DFT results

Compound, Space group, Theory, Result
C4H6MnO5, Pna21, r²SCAN+U+rVV10, field gradient Vzz (Mn) -3.18 ×10²¹ V/m²; field gradient's asymmetry (Mn) 0.37; quadrupole coupling size (Mn) 25.4 MHz; highest NQR line (Mn) 7.42 MHz
Ta₄FeGa, P4/mcc, r2SCAN, field gradient Vzz (Ga) 5.19 ×10²¹ V/m²; field gradient's asymmetry (Ga) 0.00; quadrupole coupling size (Ga) 21.5 MHz; highest NQR line (Ga) 10.7 MHz
CoNb₂S₆, P1̄, r²SCAN+rVV10, field gradient Vzz (Co) 7.84 ×10²¹ V/m²; field gradient's asymmetry (Co) 0.64; quadrupole coupling size (Co) 79.6 MHz; highest NQR line (Co) 16.3 MHz
Rb₂PbCeS₄, P2/m, r²SCAN+rVV10, field gradient Vzz (Pb) 3.86 ×10²¹ V/m²; field gradient's asymmetry (Pb) 0.16
Ta₂Mn₃Al, P6₃/mmc, r2SCAN, field gradient Vzz (Ta) 7.28 ×10²¹ V/m²; field gradient's asymmetry (Ta) 0.16; quadrupole coupling size (Ta) 558 MHz; highest NQR line (Ta) 119 MHz; field gradient Vzz (Mn) -2.91 ×10²¹ V/m²; field gradient's asymmetry (Mn) 0.08
Pd3Se2, R32, r2SCAN, field gradient Vzz (Se) 2.44 ×10²¹ V/m²; field gradient's asymmetry (Se) 0.00
La₂SeS₂, P3̄m1, r²SCAN+rVV10, field gradient Vzz (La) 6.08 ×10²¹ V/m²; field gradient's asymmetry (La) 0.00; quadrupole coupling size (La) 30.3 MHz; highest NQR line (La) 6.49 MHz; field gradient Vzz (Se) -3.50 ×10²¹ V/m²; field gradient's asymmetry (Se) 0.00
Zn2(PO4)F, C2/c, r2SCAN, field gradient Vzz (P) -0.59 ×10²¹ V/m²; field gradient's asymmetry (P) 0.79; field gradient Vzz (F) 7.32 ×10²¹ V/m²; field gradient's asymmetry (F) 0.28
CaMgCu₂Si₂, P3̄m1, r2SCAN, field gradient Vzz (Ca) -0.29 ×10²¹ V/m²; field gradient's asymmetry (Ca) 0.00; quadrupole coupling size (Ca) 0.285 MHz; highest NQR line (Ca) 0.061 MHz; field gradient Vzz (Mg) 0.45 ×10²¹ V/m²; field gradient's asymmetry (Mg) 0.00
Ti₆Au₂ON, Fm3̄m, r2SCAN, field gradient Vzz (N) 0.00 ×10²¹ V/m²
La₂GeBi, Cmcm, r²SCAN+rVV10, field gradient Vzz (Ge) -13.4 ×10²¹ V/m²; field gradient's asymmetry (Ge) 0.22; quadrupole coupling size (Ge) 63.5 MHz; highest NQR line (Ge) 10.5 MHz; field gradient Vzz (Bi) -1.83 ×10²¹ V/m²; field gradient's asymmetry (Bi) 0.19
CoAl4, Cmmm, r2SCAN, field gradient Vzz (Co) -4.69 ×10²¹ V/m²; field gradient's asymmetry (Co) 0.88; quadrupole coupling size (Co) 47.6 MHz; highest NQR line (Co) 9.36 MHz
KYMgTe3, Cmcm, r²SCAN+rVV10, field gradient Vzz (K) -0.27 ×10²¹ V/m²; field gradient's asymmetry (K) 0.19; quadrupole coupling size (K) 0.392 MHz; highest NQR line (K) 0.197 MHz; field gradient Vzz (Y) 4.07 ×10²¹ V/m²; field gradient's asymmetry (Y) 0.06
LaAgTe₂, P2₁/c, r²SCAN+rVV10, field gradient Vzz (Ag) 3.28 ×10²¹ V/m²; field gradient's asymmetry (Ag) 0.84; field gradient Vzz (La) -5.62 ×10²¹ V/m²; field gradient's asymmetry (La) 0.30; quadrupole coupling size (La) 28.0 MHz; highest NQR line (La) 5.95 MHz
Ag₂CdGeO₄, I4̄, r2SCAN, field gradient Vzz (O) 6.39 ×10²¹ V/m²; field gradient's asymmetry (O) 0.78; quadrupole coupling size (O) 3.95 MHz; highest NQR line (O) 1.08 MHz
LiAgGaBr5, C2/c, r²SCAN+rVV10, field gradient Vzz (Li) -0.16 ×10²¹ V/m²; field gradient's asymmetry (Li) 0.67; quadrupole coupling size (Li) 0.155 MHz; highest NQR line (Li) 0.083 MHz; field gradient Vzz (Ag) -10.6 ×10²¹ V/m²; field gradient's asymmetry (Ag) 0.81
CaLaAsTe, R3m, r²SCAN+rVV10, field gradient Vzz (Te) 0.62 ×10²¹ V/m²; field gradient's asymmetry (Te) 0.00
Na₂Cu(NO₃)₄, P2₁/c, r²SCAN+U, field gradient Vzz (Na) 0.57 ×10²¹ V/m²; field gradient's asymmetry (Na) 0.40; quadrupole coupling size (Na) 1.43 MHz; highest NQR line (Na) 0.734 MHz; field gradient Vzz (Cu) -10.3 ×10²¹ V/m²; field gradient's asymmetry (Cu) 0.08
Y4CoIn, C2/c, r2SCAN, field gradient Vzz (Co) 1.23 ×10²¹ V/m²; field gradient's asymmetry (Co) 0.79; quadrupole coupling size (Co) 12.5 MHz; highest NQR line (Co) 2.50 MHz; field gradient Vzz (In) 10.0 ×10²¹ V/m²; field gradient's asymmetry (In) 0.76
SrAg₂In, Pnma, r2SCAN, field gradient Vzz (Sr) 2.58 ×10²¹ V/m²; field gradient's asymmetry (Sr) 0.24; quadrupole coupling size (Sr) 19.0 MHz; highest NQR line (Sr) 3.16 MHz; field gradient Vzz (Ag) 9.94 ×10²¹ V/m²; field gradient's asymmetry (Ag) 0.98
Ce₃NiPt₂InSn₂, Amm2, r2SCAN, field gradient Vzz (Ni) -2.53 ×10²¹ V/m²; field gradient's asymmetry (Ni) 0.87; quadrupole coupling size (Ni) 9.90 MHz; highest NQR line (Ni) 5.53 MHz; field gradient Vzz (In) 4.70 ×10²¹ V/m²
TlGdMo2O8, P-3m1, r2SCAN, field gradient Vzz (Tl) -10.6 ×10²¹ V/m²; field gradient's asymmetry (Tl) 0.00; field gradient Vzz (Gd) -9.53 ×10²¹ V/m²; field gradient's asymmetry (Gd) 0.00; quadrupole coupling size (Gd) 293 MHz; highest NQR line (Gd) 146 MHz
Cs₃Pb₂CuCl₉, C2/m, r²SCAN+U+rVV10, field gradient Vzz (Pb) -9.92 ×10²¹ V/m²; field gradient's asymmetry (Pb) 0.31; field gradient Vzz (Cu) -15.1 ×10²¹ V/m²; field gradient's asymmetry (Cu) 0.01; quadrupole coupling size (Cu) 80.1 MHz; highest NQR line (Cu) 40.0 MHz
Pb3WO6, P21/c, r²SCAN+rVV10, field gradient Vzz (W) 20.9 ×10²¹ V/m²; field gradient's asymmetry (W) 0.56